DFT results

Mg3TcN4 (space group Pmn21) | r2SCAN | cell volume V (Z = 2): 203.5 Å³
InAgTeS (space group I212121) | LDA | unit-cell volume: 439.5 Å³ | number of atoms in the cell: 16
Mo3Nb2Ta (space group I4/mmm) | PET-MAD-S 1.6 (machine-learned potential) | volume of the conventional unit cell (24 atoms): 403.7 Å³ | volume per atom: 16.82 Å³
Nb3Sn3C4Ge2 (space group P3m1) | LDA | unit cell volume: 212.6 Å³ | number of formula units Z: 1
Pb3SeTe2 (space group I4/mmm) | PBEsol | unit cell volume: 381.6 Å³ | number of atoms in the cell: 12 | volume per atom: 31.80 Å³
Ag3BiSe4 (space group I-42m) | PBEsol | conventional cell volume (Z = 2): 437.2 Å³
Ge2Bi2Te5 (space group Cm) | PBEsol | unit cell volume (Z = 2): 585.5 Å³ | volume per atom: 32.53 Å³
Rh4FeCu3O9 (space group P-6m2) | r2SCAN+U | conventional cell volume: 196.7 Å³ | number of atoms in the cell: 17